InAlO3 (R-3c) / revPBE / unit cell volume (hexagonal axes): 315.4 Å³ / number of formula units Z: 6 / volume per atom: 10.51 Å³
LaNi₂SnGe (I4mm) / PET-OMat-S (machine-learned potential) / unit cell volume: 192.8 Å³ / number of formula units Z: 2
BiVO4 (P4/nbm) / DFT (PBEsol) / unit cell volume (Z = 2): 149.6 Å³
ScCoB₂ (Cmcm) / r2SCAN meta-GGA / unit cell volume: 160.3 Å³ / number of atoms in the cell: 16